Zr3CN2 (Immm)
functional: DFT-r2SCAN
vibrational free energy (50 K): 64 meV/atom
vibrational free energy (100 K): 63 meV/atom
vibrational free energy (200 K): 55 meV/atom
vibrational free energy (298 K): 40 meV/atom
vibrational free energy (600 K): -43 meV/atom
vibrational free energy (1000 K): -210 meV/atom